1. fcc aluminum(111) on top of trigonal CaO2H2(0001): r2SCAN+rVV10 (remark: this method failed a lab check: work of separation) work of separation 0.286 J/m²
2. CsCd2MnBr8 (space group P-1): r2SCAN+U+rVV10 mean Bader basin volume (Cs) 40.5 Å³, mean Bader basin volume (Cd) 18.6 Å³, mean Bader basin volume (Mn) 10.8 Å³, mean Bader basin volume (Br) 36.0 Å³
3. Y3ScO6 (space group Ia-3): r2SCAN meta-GGA density 4.78 g/cm³, energy above competing phases 29 meV/atom, cohesive energy 7.18 eV/atom
4. monoclinic Sb5 Ti11 (space group C2), neutral antisite Ti on the Sb sublattice (site 2 of 2), 32-atom cell: HSE06 hybrid DFT density of states within about 0.4 eV of the Fermi level 0.643 states/eV per atom
5. monoclinic Bi2 F7 O2 (space group C2/m): r2SCAN+rVV10 calculated band gap with spin-orbit coupling 0.00 eV
6. Ba4Se2BrCl (space group P2/m): r2SCAN+rVV10 nearest neighbours (Ba–Se) 3.19 Å, nearest neighbours (Ba–Cl) 3.28 Å, nearest neighbours (Ba–Br) 3.31 Å
7. trigonal (NH4)2CrF5·6H2O (space group P-3c1): r2SCAN+U+rVV10 formation energy -1.28 eV per atom
8. tetragonal C10H6CuN4NiS4 (space group P4_2/mmc): r2SCAN+rVV10 bulk over shear modulus 3.58, longitudinal sound speed 4.42 km/s, transverse sound speed 1.99 km/s, mean sound speed 2.25 km/s, Debye temperature 276 K, minimum lattice thermal conductivity 0.80 W/(m K)